DFT results

[the Boltzmann equation for a metal (on r²SCAN's electron-phonon coupling, with PBEsol's spin-orbit correction)] MgHf2N3 in #164, spin-orbit: if heavy: phonon-limited resistivity at 300 K in r2SCAN, with any correction for spin-orbit coupling = 55.21 μΩ cm, phonon-limited resistivity at 300 K along the best direction = 41.01 μΩ cm, ratio of the highest to the lowest resistivity by direction = 4.38, mean free path of electrons at 300 K in r2SCAN, with any correction for spin-orbit coupling = 3.3 nm, Drude lifetime of the electrons at 300 K in r2SCAN, with any correction for spin-orbit coupling = 4.1 fs, resistivity at 300 K of a square wire 8 nm wide in r2SCAN, with any correction for spin-orbit coupling = 53.6 μΩ cm